Calculated properties

| compound | symmetry | method | result |
|---|---|---|---|
| BaLuPd2Ga2 | P-3m1, No. 164 | SCAN+rVV10 | unit-cell volume 133.5 Å³; number of atoms in the cell 6 |
| NbIrSb | F-43m | PBE | unit cell volume 244.2 Å³; number of formula units Z 4; volume per atom 20.35 Å³ |
| Na2CdSiS4 | I-4 | r2SCAN | conventional cell volume 385.8 Å³; number of atoms in the cell 16 |
| InSnGaF6 | P3 | r2SCAN+rVV10 | volume of the unit cell 137.4 Å³; number of atoms in the cell 9; volume per atom 15.27 Å³ |
| C20H15NO | P-1, No. 2 | r2SCAN+rVV10 | cell volume 669.7 Å³; number of atoms in the cell 74; volume per atom 9.050 Å³ |
| NaMgBO3 | P213 | r2SCAN | unit cell volume (24 atoms) 270.5 Å³; volume per atom 11.27 Å³ |
| Sc4PSb3 | Cmmm | HSE06 | cell volume (16 atoms) 376.1 Å³ |
| Ti3NbSi8 | C222, No. 21 | SevenNet-l3i5 (machine-learned potential) | unit-cell volume 344.4 Å³; number of atoms in the cell 24; volume per atom 14.35 Å³ |
| InGa2BAsP3 | Cm, No. 8 | r2SCAN | unit cell volume (16 atoms) 316.5 Å³ |
| In2AlP3 | P-3m1, No. 164 | PBEsol | unit cell volume 113.1 Å³; number of atoms in the cell 6 |
| Hf5Si3 | P63/mcm, No. 193 | PET-MAD-S 1.6 (machine-learned potential) | volume of the unit cell (Z = 2) 293.4 Å³ |
| Nb6CP5 | P2/m | PBEsol | volume of the unit cell 181.4 Å³; number of formula units Z 1 |
| MgBe3Se4 | P-43m | B1WC | cell volume 151.5 Å³; number of formula units Z 1 |
| LuOsH6 | R-3m, No. 166 | MACE-MPA-0 (machine-learned potential) | unit cell volume (hexagonal axes, 24 atoms) 187.3 Å³ |
| A-site-ordered perovskite LaMn3Cr4O12 | - | r2SCAN+U | volume of the unit cell (40 atoms) 406.8 Å³; volume per atom 10.17 Å³ |
| WS2 | P63/mmc | LDA | conventional cell volume (6 atoms) 102.6 Å³ |